We ran PET-OMAD-S (machine-learned potential) on GeTi3O8 (Cmmm) and found that its unit cell volume is 242.6 Å³ and its number of formula units Z is 2.
We ran GGA-PBEsol on MgCu2-type SrAl2 (Fd-3m) and found that its cell volume is 551.9 Å³ and its number of formula units Z is 8.
We ran PET-MAD-S 1.6 (machine-learned potential) on NbBGe2 (R3m) and found that its volume of the unit cell (hexagonal axes) is 184.6 Å³ and its number of formula units Z is 3.
We ran MACE-MPA-0 (machine-learned potential) on ZnC4H4O4 (C2) and found that its cell volume V (Z = 2) is 297.2 Å³.
When AgPtCa4 (P4/mmm) is calculated with r²SCAN, the unit cell volume is 181.5 Å³ and the number of atoms in the cell is 6.
We ran HSE on SnLaSbO6 (P312) and found that its unit cell volume is 128.2 Å³ and its number of atoms in the cell is 9.
We ran GGA-PBE on MoW3O12 (P4mm) and found that its conventional cell volume is 229.8 Å³ and its number of formula units Z is 1.
We ran r²SCAN on MgNa2GeS4 (I-4) and found that its volume of the conventional unit cell is 380.5 Å³ and its number of formula units Z is 2.
When PtHf2ScGeSi (Cmcm) is calculated with r²SCAN, the volume of the unit cell is 443.8 Å³, the number of formula units Z is 4 and the volume per atom is 18.49 Å³.
When ordered In0.25Ga0.75As (P-4m2) is calculated with GGA-PBEsol, the volume of the unit cell (8 atoms) is 192.1 Å³.
We ran r²SCAN on Sc2CuO (R3m) and found that its cell volume V (hexagonal axes, 12 atoms) is 174.7 Å³.
When AcSe2 (P2_1/c) is calculated with r2SCAN+rVV10, the unit cell volume (12 atoms) is 340.2 Å³ and the volume per atom is 28.35 Å³.
We ran r²SCAN on TiScLiO4 (Pmc2_1) and found that its cell volume is 150.1 Å³, its number of formula units Z is 2 and its volume per atom is 10.72 Å³.
We ran r²SCAN on Tl2TeCl2Br4 (I4/m) and found that its cell volume V is 583.9 Å³ and its number of formula units Z is 2.
When LiPt7 (Fm-3m) is calculated with GGA-PBE, the cell volume is 484.5 Å³, the number of formula units Z is 4 and the volume per atom is 15.14 Å³.
When Ni2PtPdGeSi (P4mm) is calculated with r2SCAN+rVV10, the unit cell volume is 77.54 Å³, the number of formula units Z is 1 and the volume per atom is 12.92 Å³.
When AgCsO (Cmcm) is calculated with r2SCAN+D3(BJ), the cell volume is 352.6 Å³ and the number of atoms in the cell is 12.
We ran r²SCAN on ZnFe9Ge2 (I4/mmm) and found that its unit cell volume (24 atoms) is 290.4 Å³.
When AuAg (I41/amd) is calculated with HSE, the cell volume V (8 atoms) is 140.8 Å³.
We ran r²SCAN on NbGaO4 (C2/m) and found that its unit-cell volume is 298.7 Å³ and its number of atoms in the cell is 24.
When Sn2LaKS6 (P4/mmm) is calculated with PET-OMat-S (machine-learned potential), the unit cell volume (10 atoms) is 254.9 Å³.
When YSbCl3 (P-3) is calculated with r2SCAN+rVV10, the unit cell volume is 954.9 Å³ and the number of formula units Z is 6.
When hcp Sc (P63/mmc) is calculated with TPSS, the cell volume (2 atoms) is 48.20 Å³ and the volume per atom is 24.10 Å³.
We ran PBEsol, at 300 K with vibrations, on the crystal relaxed again in that on cubic BAs (F-43m) and found that its unit cell volume (8 atoms) is 109.4 Å³.
When TiLa2GeO7 (Cmc2_1) is calculated with GGA-PBEsol, the volume of the conventional unit cell (Z = 4) is 538.7 Å³.
We ran GGA-PBEsol on SnCdSe2 (P4/mmm) and found that its unit-cell volume is 96.65 Å³ and its number of atoms in the cell is 4.
We ran r²SCAN on Co3Hf (R-3m) and found that its volume of the conventional unit cell (hexagonal axes) is 471.2 Å³, its number of formula units Z is 9 and its volume per atom is 13.09 Å³.
We ran r²SCAN on Zn4In4GaGe3 (P1) and found that its unit-cell volume (Z = 1) is 239.8 Å³.
When In2PtMg6 (P-62m) is calculated with GGA-PBEsol, the cell volume (9 atoms) is 188.5 Å³ and the volume per atom is 20.94 Å³.
When K4HBrCl2 (P2/m) is calculated with r2SCAN+rVV10, the unit cell volume (8 atoms) is 242.2 Å³.
When Co3Tl2O8 (R-3m) is calculated with r²SCAN, the cell volume V (hexagonal axes, 39 atoms) is 438.0 Å³.
We ran optPBE-vdW on CdGeN2 (R-3m) and found that its cell volume (hexagonal axes) is 204.5 Å³ and its number of formula units Z is 3.